{"compound": "m-HfO2", "system": "complex of Y incorporated on the Hf sublattice and Ca incorporated on the Hf sublattice", "method": "hybrid DFT (HSE06)", "remark": "the host may rearrange around Ca_Hf–Y_Hf(0); the host may rearrange around Ca_Hf(0)", "association energy for Ca_Hf (q = 0) + Y_Hf (q = 0) ⇌ (Ca_Hf-Y_Hf) (q = 0) (energy released on pairing) [eV]": 0.80}
{"compound": "zinc-blende SiGe", "system": "complex of an interstitial H atom and an interstitial F atom, an ordered alloy", "method": "hybrid DFT (HSE06)", "remark": "F_i can rearrange into a lower defect", "association energy for F_i (q = -1) + H_i (q = +1) ⇌ (F_i-H_i) (q = 0) (energy released on pairing) [eV]": 1.21}
{"compound": "hexagonal La2O3", "space_group": "P-3m1", "system": "Al on La's site next to N on O's site", "method": "DFT (r2SCAN)", "remark": "Al_La–N_O(+5) may not be converged; the host may rearrange around N_O(+5); N_O(+5) may not be converged", "association energy for Al_La (q = 0) + N_O (q = +5) ⇌ (Al_La-N_O) (q = +5) (energy released on pairing) [eV]": 1.57}
{"compound": "HfZrO4", "space_group": "Pc, No. 7", "system": "complex of Y incorporated on the Hf sublattice and Y incorporated on the Hf sublattice, an ordered alloy", "method": "hybrid DFT (HSE06)", "remark": "the host may rearrange around Y_Hf–Y_Hf(+1); the host may rearrange around Y_Hf(+1)", "association energy for Y_Hf (q = 0) + Y_Hf (q = +1) ⇌ (Y_Hf-Y_Hf) (q = +1) (energy released on pairing) [eV]": 0.22}